Calculated properties

r2SCAN meta-GGA run on zincblende InP, tin–tin complex (Sn_In–Sn_In) finished: binding energy (positive if they attract) (Sn_In(+1) + Sn_In(+1) → Sn_In–Sn_In(+2)) = -0.28 eV
PBE0 run on wurtzite ZnO [P63mc], In on Zn's site next to S on O's site finished: binding energy (positive if they attract) (In_Zn(+1) + S_O(0) → In_Zn–S_O(+1)) = -0.10 eV
r2SCAN meta-GGA run on monoclinic InGaZnO4 [No. 10], hydrogen–zinc complex (H_i–Zn_Ga), chemically ordered alloy finished: binding energy (positive if they attract) (Zn_Ga(-1) + H_i(+1) → Zn_Ga–H_i(0)) = 0.60 eV
PBE0 run on w-AlN, vacancy–sulfur complex (V_Al–S_N) (remark: S_N–v_Al can rearrange into a lower defect; v_Al can rearrange into a lower defect) finished: binding energy (positive if they attract) (S_N(+1) + v_Al(0) → S_N–v_Al(+1)) = 2.18 eV, binding energy (positive if they attract) (S_N(+1) + v_Al(-1) → S_N–v_Al(0)) = 2.61 eV, binding energy (positive if they attract) (S_N(+1) + v_Al(-2) → S_N–v_Al(-1)) = 2.98 eV, binding energy (positive if they attract) (S_N(+1) + v_Al(-3) → S_N–v_Al(-2)) = 3.34 eV
HSE06 hybrid DFT run on HfSiO4 [I41/amd], Ti on Hf's site next to a vacancy of O finished: binding energy (positive if they attract) (Ti_Hf(0) + v_O(+2) → Ti_Hf–v_O(+2)) = 0.45 eV, binding energy (positive if they attract) (Ti_Hf(0) + v_O(+1) → Ti_Hf–v_O(+1)) = 1.14 eV, binding energy (positive if they attract) (Ti_Hf(0) + v_O(0) → Ti_Hf–v_O(0)) = 0.40 eV, binding energy (positive if they attract) (Ti_Hf(-1) + v_O(0) → Ti_Hf–v_O(-1)) = 0.27 eV, binding energy (positive if they attract) (Ti_Hf(-2) + v_O(0) → Ti_Hf–v_O(-2)) = 0.91 eV
HSE06 hybrid DFT run on rutile GeO2 [No. 136], oxygen–germanium divacancy (V_O–V_Ge) (remark: v_Ge–v_O can rearrange into a lower defect; v_Ge(0) can rearrange into a lower defect; the host may rearrange around v_Ge(0); v_Ge can rearrange into a lower defect) finished: binding energy (positive if they attract) (between neutral defects) = 5.11 eV
HSE06 hybrid DFT run on polar orthorhombic HfO2 [No. 29], vacancy–scandium complex (V_O–Sc_Hf) finished: binding energy (positive if they attract) (Sc_Hf(0) + v_O(+2) → Sc_Hf–v_O(+2)) = 0.50 eV, binding energy (positive if they attract) (Sc_Hf(-1) + v_O(+2) → Sc_Hf–v_O(+1)) = 0.82 eV, binding energy (positive if they attract) (Sc_Hf(-1) + v_O(+1) → Sc_Hf–v_O(0)) = 0.47 eV, binding energy (positive if they attract) (Sc_Hf(-1) + v_O(0) → Sc_Hf–v_O(-1)) = 0.02 eV
HSE06 hybrid DFT run on β-Ga2O3 [C2/m], Be on Ga's site next to N on O's site (remark: Be_Ga–N_O(+6) has rearranged away from the named sites; the host may rearrange around Be_Ga–N_O(+6); Be_Ga–N_O(+6) may not be converged) finished: binding energy (positive if they attract) (Be_Ga(+1) + N_O(+4) + h⁺ → Be_Ga–N_O(+6)) = 2.60 eV
r2SCAN meta-GGA run on c-In2O3, zirconium–tungsten complex (Zr_In–W_In) finished: binding energy (positive if they attract) (W_In(+3) + Zr_In(+1) → W_In–Zr_In(+4)) = -0.90 eV
HSE06 hybrid DFT run on wurtzite GaN [P63mc], C on Ga's site next to Ca on Ga's site finished: binding energy (positive if they attract) (Fermi level at the valence band's top) = 1.67 eV, binding energy (positive if they attract) (Fermi level at mid-gap) = 1.53 eV, binding energy (positive if they attract) (Fermi level at the conduction band's bottom) = 1.53 eV, binding energy (positive if they attract) (between neutral defects) = 4.24 eV
HSE06 hybrid DFT run on 4H-SiC, magnesium–germanium complex (Mg_Si–Ge_Si) finished: binding energy (positive if they attract) (Fermi level at the valence band's top) = -0.04 eV, binding energy (positive if they attract) (Fermi level at mid-gap) = -0.10 eV, binding energy (positive if they attract) (Fermi level at the conduction band's bottom) = -0.10 eV, binding energy (positive if they attract) (between neutral defects) = -0.05 eV
HSE06 hybrid DFT run on β-Si3N4 [No. 176], oxygen–oxygen complex (O_i–O_i) (remark: O_i–O_i can rearrange into a lower defect) finished: binding energy (positive if they attract) (O_i(0) + O_i(0) → O_i–O_i(0)) = 1.26 eV, binding energy (positive if they attract) (O_i(-1) + O_i(0) → O_i–O_i(-1)) = 1.83 eV
HSE06 hybrid DFT run on cubic CaF2 [No. 225], fluorine–calcium divacancy (V_F–V_Ca) (remark: the host may rearrange around v_Ca–v_F(+2); a lower state of v_Ca–v_F(+2) may be missing; the host may rearrange around v_Ca(+1); a lower state of v_Ca(+1) may be missing) finished: binding energy (positive if they attract) (Fermi level at the host's own trapped hole's level) = -0.01 eV
HSE06 hybrid DFT run on wurtzite BeO [No. 186], vacancy–boron complex (V_O–B_Be) (remark: B_Be–v_O can rearrange into a lower defect) finished: binding energy (positive if they attract) (B_Be(+1) + v_O(+2) → B_Be–v_O(+3)) = -1.23 eV, binding energy (positive if they attract) (B_Be(+1) + v_O(0) → B_Be–v_O(+1)) = 0.12 eV, binding energy (positive if they attract) (B_Be(-1) + v_O(0) → B_Be–v_O(-1)) = 1.41 eV
HSE06 hybrid DFT run on h-BN [No. 194], boron–aluminum complex (B_N–Al_B) (remark: Al_B–B_N(+3) may not be converged; B_N(+1) may not be converged) finished: binding energy (positive if they attract) (Al_B(0) + B_N(+1) + 2 h⁺ → Al_B–B_N(+3)) = 3.26 eV
HSE06 hybrid DFT run on diamond-cubic Ge, hydrogen–phosphorus complex (H_i–P_Ge) finished: binding energy (positive if they attract) (Fermi level at the valence band's top) = -0.07 eV, binding energy (positive if they attract) (Fermi level at mid-gap) = 0.68 eV, binding energy (positive if they attract) (Fermi level at the conduction band's bottom) = 0.82 eV, binding energy (positive if they attract) (between neutral defects) = 1.34 eV
HSE06 hybrid DFT run on zincblende GaAs, oxygen–boron complex (O_As–B_Ga) (remark: B_Ga–O_As(-3) has rearranged away from the named sites; the host may rearrange around O_As(-1)) finished: binding energy (positive if they attract) (Fermi level at the conduction band's bottom) = 1.08 eV
HSE06 hybrid DFT run on baddeleyite (ZrO2), tantalum–chlorine complex (Ta_Zr–Cl_O) finished: binding energy (positive if they attract) (Fermi level at mid-gap) = -0.24 eV, binding energy (positive if they attract) (Fermi level at the conduction band's bottom) = 0.82 eV, binding energy (positive if they attract) (between neutral defects) = 0.54 eV
r2SCAN meta-GGA run on α-Al2O3 [R-3c], F on O's site next to a vacancy of O finished: binding energy (positive if they attract) (F_O(+1) + v_O(+2) → F_O–v_O(+3)) = -0.72 eV, binding energy (positive if they attract) (F_O(+1) + v_O(+1) → F_O–v_O(+2)) = -0.40 eV, binding energy (positive if they attract) (F_O(+1) + v_O(0) → F_O–v_O(+1)) = 0.06 eV, binding energy (positive if they attract) (F_O(+1) + v_O(-1) → F_O–v_O(0)) = 1.26 eV, binding energy (positive if they attract) (F_O(-1) + v_O(0) → F_O–v_O(-1)) = 1.30 eV
r2SCAN meta-GGA run on anatase TiO2 [No. 141], yttrium–aluminum complex (Y_Ti–Al_Ti) finished: binding energy (positive if they attract) (Al_Ti(-1) + Y_Ti(-1) → Al_Ti–Y_Ti(-2)) = 0.02 eV
PBE0 run on cubic Y2O3 [Ia-3], Hf on Y's site next to interstitial O finished: binding energy (positive if they attract) (Hf_Y(+1) + O_i(+1) → Hf_Y–O_i(+2)) = -0.24 eV, binding energy (positive if they attract) (Hf_Y(+1) + O_i(0) → Hf_Y–O_i(+1)) = 0.14 eV, binding energy (positive if they attract) (Hf_Y(+1) + O_i(-2) → Hf_Y–O_i(-1)) = 0.56 eV, binding energy (positive if they attract) (Hf_Y(0) + O_i(-2) → Hf_Y–O_i(-2)) = 0.16 eV
HSE06 hybrid DFT run on alpha-quartz SiO2 [No. 154], sodium–magnesium complex (Na_i–Mg_Si) finished: binding energy (positive if they attract) (Fermi level at mid-gap) = 2.41 eV
r2SCAN meta-GGA run on diamond cubic Si [Fd-3m], Zn on Si's site next to interstitial Si (remark: Zn_Si–Si_i(+1) has rearranged away from the named sites) finished: binding energy (positive if they attract) (Zn_Si(-1) + Si_i(+2) → Zn_Si–Si_i(+1)) = 3.39 eV
r2SCAN meta-GGA run on tetragonal rutile SnO2, zinc–zinc complex (Zn_Sn–Zn_Sn) (remark: Zn_Sn–Zn_Sn(-4) may not be converged) finished: binding energy (positive if they attract) (Zn_Sn(-2) + Zn_Sn(-2) → Zn_Sn–Zn_Sn(-4)) = -1.51 eV
HSE06 hybrid DFT run on ordered Hf0.5Zr0.5O2 [No. 7], lanthanum–aluminum complex (La_Hf–Al_Hf), chemically ordered alloy (remark: the host may rearrange around Al_Hf–La_Hf(0)) finished: binding energy (positive if they attract) (between neutral defects) = 1.59 eV
HSE06 hybrid DFT run on bixbyite Sc2O3, vacancy–magnesium complex (V_Sc–Mg_Sc) (remark: Mg_Sc–v_Sc(+1) can rearrange into a lower defect; the host may rearrange around Mg_Sc–v_Sc(+1); the host may rearrange around v_Sc(+1)) finished: binding energy (positive if they attract) (Mg_Sc(0) + v_Sc(+1) → Mg_Sc–v_Sc(+1)) = 0.96 eV
HSE06 hybrid DFT run on cubic ZnTe [No. 216], nitrogen–nitrogen complex (N_Te–N_Te) (remark: the host may rearrange around N_Te–N_Te(+2)) finished: binding energy (positive if they attract) (Fermi level at the valence band's top) = 2.30 eV
r2SCAN meta-GGA run on zincblende AlAs [No. 216], oxygen–oxygen complex (O_As–O_As) finished: binding energy (positive if they attract) (O_As(+1) + O_As(+1) → O_As–O_As(+2)) = 0.05 eV
HSE06 hybrid DFT run on cubic diamond (C), carbon–aluminum complex (C_i–Al_C) (remark: Al_C–C_i(+3) has rearranged away from the named sites; Al_C–C_i(+3) may not be converged) finished: binding energy (positive if they attract) (Al_C(+1) + C_i(+1) + h⁺ → Al_C–C_i(+3)) = 4.91 eV